spinel Mg₂SiO₄, (001)-plane biaxial strain: -3.6% / r²SCAN+D3(BJ) / lowest ω_opt(Γ) (< 0 if imaginary): 204.8 cm^-1 / average high-frequency dielectric constant: 2.882 / directionally averaged long-wavelength refractive index: 1.698 / double refraction (ne − no): 0.025 [experiment: unstrained Mg2SiO4 (forsterite, Pnma): size of the birefringence = 0.035 (at 589 nm, gamma minus alpha); unstrained Mg2SiO4 (olivine): refractive index = 1.651 (at 589 nm, mean index)]
BaAs₂ (space group C2/c) / HSE06 hybrid DFT (remark: doubtful) / lowest ω_opt(Γ) (< 0 if imaginary): 18.22 cm^-1
V₄WRu (space group Cmmm), (001)-plane biaxial strain: -3% / DFT (PBEsol) / lowest ω_opt(Γ) (< 0 if imaginary): 180.6 cm^-1
Cs₂MgI₂Cl₂ (space group I4/mmm) / DFT (PBEsol) / lowest ω_opt(Γ) (< 0 if imaginary): 35.61 cm^-1 / average high-frequency dielectric constant: 3.284 / directionally averaged long-wavelength refractive index: 1.812 / double refraction (ne − no): 0.012